Computed values

[r²SCAN] orthorhombic Ag2Ba6Zn in Immm, #71: energy above the hull (EAH) = 29 meV per atom, E_coh = 2.30 eV atom⁻¹, Fermi-level density of states = 0.62 per eV per atom, band value of the electronic specific heat coefficient = 13.23 mJ/(mol K²), theoretical density = 4.66 g/cm^3
[r²SCAN] orthorhombic MnNi5Pt2 in Pbam, #55: energy above the hull (EAH) = 23 meV per atom, E_coh = 4.94 eV atom⁻¹, Fermi-level density of states = 0.75 per eV per atom, band value of the electronic specific heat coefficient = 14.24 mJ/(mol K²), theoretical density = 12.5 g/cm^3, formation enthalpy with spin-orbit coupling = -0.208 eV atom⁻¹
[r²SCAN] tetragonal Fe2Ge2Sm in I4/mmm, #139: energy above the hull (EAH) = 0.0 meV per atom, Fermi-level density of states = 0.36 per eV per atom, band value of the electronic specific heat coefficient = 4.25 mJ/(mol K²), theoretical density = 7.88 g/cm^3, net moment of the non-4f electrons = 5.31 μB per formula unit
[r²SCAN] monoclinic CuMn2Se6Tl2 in C2/m, #12: energy above the hull (EAH) = 72 meV per atom, E_coh = 3.18 eV atom⁻¹, Fermi-level density of states = 0.37 per eV per atom, band value of the electronic specific heat coefficient = 9.7 mJ/(mol K²), theoretical density = 6.59 g/cm^3, formation enthalpy with spin-orbit coupling = -0.459 eV atom⁻¹
[r²SCAN] LaCm4N5 in I4: energy above the hull (EAH) = 17 meV per atom, E_coh = 5.85 eV atom⁻¹, Fermi-level density of states = 0.03 per eV per atom, band value of the electronic specific heat coefficient = 0.08 ×10⁻⁴ k_B/K per atom, theoretical density = 11.99 g/cm^3, M_tot = 28 μB per formula unit
[r²SCAN] Ag6AuZn5 in Immm: energy above the hull (EAH) = 34 meV per atom, E_coh = 2.38 eV atom⁻¹, Fermi-level density of states = 0.27 per eV per atom, band value of the electronic specific heat coefficient = 7.6 mJ/(mol K²), theoretical density = 10.22 g/cm^3, formation enthalpy with spin-orbit coupling = -0.048 eV atom⁻¹
[r²SCAN] tetragonal Cu2InPd5 in I4/mmm, #139: energy above the hull (EAH) = 59 meV per atom, E_coh = 4.09 eV atom⁻¹, Fermi-level density of states = 0.54 per eV per atom, band value of the electronic specific heat coefficient = 10.16 mJ/(mol K²), theoretical density = 10.93 g/cm^3
[r²SCAN] cubic MgNi4Sn in F-43m, #216: energy above the hull (EAH) = 61 meV per atom, E_coh = 4.04 eV atom⁻¹, Fermi-level density of states = 1.00 per eV per atom, band value of the electronic specific heat coefficient = 14.16 mJ/(mol K²), theoretical density = 7.98 g/cm^3, formation enthalpy with spin-orbit coupling = -0.111 eV atom⁻¹
[r²SCAN] tetragonal Al2IrO6 in P4_2/mnm, #136: energy above the hull (EAH) = 42 meV per atom, E_coh = 5.62 eV atom⁻¹, Fermi-level density of states = 0.13 per eV per atom, band value of the electronic specific heat coefficient = 2.70 mJ/(mol K²), theoretical density = 6.67 g/cm^3, formation enthalpy with spin-orbit coupling = -2.147 eV atom⁻¹
[r²SCAN] tetragonal La2PPd4Pt2 in I4/mmm, #139: energy above the hull (EAH) = 50 meV per atom, E_coh = 5.27 eV atom⁻¹, Fermi-level density of states = 0.27 per eV per atom, band value of the electronic specific heat coefficient = 5.76 mJ/(mol K²), theoretical density = 11.04 g/cm^3, formation enthalpy with spin-orbit coupling = -0.914 eV atom⁻¹
[r²SCAN] tetragonal Ca2Ni3PdSb4 in P-4m2, #115: energy above the hull (EAH) = 36 meV per atom, E_coh = 3.83 eV atom⁻¹, Fermi-level density of states = 0.51 per eV per atom, band value of the electronic specific heat coefficient = 12.0 mJ/(mol K²), theoretical density = 6.93 g/cm^3, formation enthalpy with spin-orbit coupling = -0.590 eV atom⁻¹
[r²SCAN] monoclinic Ni3S2Sb2 in C2/m, #12: energy above the hull (EAH) = 29 meV per atom, E_coh = 3.90 eV atom⁻¹, Fermi-level density of states = 0.29 per eV per atom, band value of the electronic specific heat coefficient = 4.76 mJ/(mol K²), theoretical density = 6.61 g/cm^3, formation enthalpy with spin-orbit coupling = -0.330 eV atom⁻¹
[r²SCAN] monoclinic Ge2IrLa8 in C2/m, #12: energy above the hull (EAH) = 83 meV per atom, E_coh = 4.75 eV atom⁻¹, Fermi-level density of states = 0.80 per eV per atom, band value of the electronic specific heat coefficient = 20.7 mJ/(mol K²), theoretical density = 6.64 g/cm^3, formation enthalpy with spin-orbit coupling = -0.537 eV atom⁻¹
[r²SCAN] tetragonal AsV in I4_1md, #109: energy above the hull (EAH) = 121 meV per atom, E_coh = 4.31 eV atom⁻¹, Fermi-level density of states = 0.19 per eV per atom, band value of the electronic specific heat coefficient = 0.92 mJ/(mol K²), theoretical density = 6.87 g/cm^3; vs experiment: AsV (Pnma): density = 6.28 g/cm³
[r²SCAN] orthorhombic AlGe3Sm2 in Pnma, #62: energy above the hull (EAH) = 5 meV per atom, Fermi-level density of states = 0.40 per eV per atom, band value of the electronic specific heat coefficient = 5.70 mJ/(mol K²), theoretical density = 6.85 g/cm^3
[r²SCAN] monoclinic Rh2Zn in C2/m, #12: energy above the hull (EAH) = 75 meV per atom, E_coh = 4.33 eV atom⁻¹, Fermi-level density of states = 0.90 per eV per atom, band value of the electronic specific heat coefficient = 6.36 mJ/(mol K²), theoretical density = 11.02 g/cm^3
[r²SCAN] monoclinic Co3Fe4 in Cm, #8: energy above the hull (EAH) = 61 meV per atom, E_coh = 4.83 eV atom⁻¹, Fermi-level density of states = 0.41 per eV per atom, band value of the electronic specific heat coefficient = 6.86 mJ/(mol K²), theoretical density = 8.31 g/cm^3
[r²SCAN] orthorhombic AlRuY in Pnma, #62: energy above the hull (EAH) = 18 meV per atom, E_coh = 5.26 eV atom⁻¹, Fermi-level density of states = 0.47 per eV per atom, band value of the electronic specific heat coefficient = 3.36 mJ/(mol K²), theoretical density = 6.37 g/cm^3
[r²SCAN+rVV10] monoclinic Ag2AuBr8Pb in P2/m, #10: energy above the hull (EAH) = 82 meV per atom, E_coh = 2.50 eV atom⁻¹, Fermi-level density of states = 0.46 per eV per atom, band value of the electronic specific heat coefficient = 13.1 mJ/(mol K²), theoretical density = 5.74 g/cm^3, formation enthalpy with spin-orbit coupling = -0.383 eV atom⁻¹
[r²SCAN] rhombohedral Al4CaIr2Ni in R-3m, #166: energy above the hull (EAH) = 80 meV per atom, E_coh = 5.16 eV atom⁻¹, Fermi-level density of states = 0.36 per eV per atom, band value of the electronic specific heat coefficient = 6.72 mJ/(mol K²), theoretical density = 7.38 g/cm^3, formation enthalpy with spin-orbit coupling = -0.734 eV atom⁻¹
[r²SCAN] orthorhombic Al2Fe3Mn in Cmmm, #65: energy above the hull (EAH) = 66 meV per atom, E_coh = 4.23 eV atom⁻¹, Fermi-level density of states = 0.47 per eV per atom, band value of the electronic specific heat coefficient = 6.66 mJ/(mol K²), theoretical density = 6.04 g/cm^3
[r²SCAN] orthorhombic GeNiRh in Pnma, #62: energy above the hull (EAH) = 0.0 meV per atom, E_coh = 5.08 eV atom⁻¹, Fermi-level density of states = 0.67 per eV per atom, band value of the electronic specific heat coefficient = 4.77 mJ/(mol K²), theoretical density = 10.13 g/cm^3
[r²SCAN] Mn7P4 in P-6m2: energy above the hull (EAH) = 25 meV per atom, E_coh = 3.82 eV atom⁻¹, Fermi-level density of states = 0.51 per eV per atom, band value of the electronic specific heat coefficient = 13.2 mJ/(mol K²), theoretical density = 6.11 g/cm^3
[r²SCAN] CrMnZn2 in Pm: energy above the hull (EAH) = 69 meV per atom, E_coh = 2.44 eV atom⁻¹, Fermi-level density of states = 0.40 per eV per atom, band value of the electronic specific heat coefficient = 3.72 mJ/(mol K²), theoretical density = 7.00 g/cm^3